Computed values

[r2SCAN] CaScPt₂Ga₂ (P-3m1): average Bader volume of Ca = 14.1 Å^3, average Bader volume of Sc = 10.4 Å^3, average Bader volume of Pt = 28.4 Å^3, average Bader volume of Ga = 17.4 Å^3